Computed values

LaYO3 (Ibca), Y 3d5/2 core level / HSE06 / binding energy relative to the valence band maximum: 153.15 eV
CuInCr4S8 (F-43m), In 3d core level, reference: indium, in space group 139 / r2SCAN / binding energy relative to the valence band maximum: 444.42 eV / core-level binding energy shift: 0.52 eV / initial-state contribution to the core-level shift: -0.17 eV / core-level shift due to final-state effects: 0.70 eV
hexagonal GST-147 (P$\bar{3}$m1, #164), Te 3d5/2 XPS peak / HSE06 / binding energy relative to the valence band maximum: 569.53 eV
orthorhombic Al$_{4}$CO$_{4}$ (aluminum tetraoxycarbide) (Cmc2$_{1}$, #36), O 1s XPS peak, reference: IrO2, in space group 136 / r2SCAN / binding energy relative to the valence band maximum: 529.60 eV / core-level binding energy shift: -0.40 eV / initial-state contribution to the core-level shift: -3.06 eV / core-level shift due to final-state effects: 2.66 eV